Computed values

## CaGeO3 [P-1, no. 2], nitrogen incorporated on the oxygen sublattice, 2i site at (0.2, 0.98, 0.38)
r2SCAN with HSE06 band edges results
remark: further charges may be stable
zero phonon line (electron capture at charge 0): 2.87 eV
relaxation energy (electron capture at charge 0): 1.25 eV
mean phonon energy (electron capture at charge 0): 59 meV
lower bound on the Huang Rhys factor (electron capture at charge 0): 21.2
classical barrier to nonradiative capture (electron capture at charge 0): 0.52 eV
emission peak if radiative (electron capture at charge 0): 1.62 eV

## Pd9In2Sb [P4/mmm, no. 123]
r2SCAN results
mean Bader charge (Pd): -0.26 e
mean Bader charge (In): 0.84 e
mean Bader charge (Sb): 0.70 e